Calculated properties

Within HSE06+D3(BJ), Al₄S₄TeSe (Cm, No. 8) (-4.5% (100) biaxial strain, out-of-plane dimension fixed) is found to have a wavenumber of the lowest-lying optical phonon at the Brillouin zone centre (negative if imaginary) of 62.24 1/cm. Within DFT-r2SCAN, SnFe₃Ge₂ (P6/mmm, No. 191) is found to have a wavenumber of the lowest-lying optical phonon at the Brillouin zone centre (negative if imaginary) of 68.43 1/cm.